compound, space group, theory, phonon-limited resistivity at 300 K [μΩ cm]
Ac2Ni2I, P-6m2, PBEsol, 62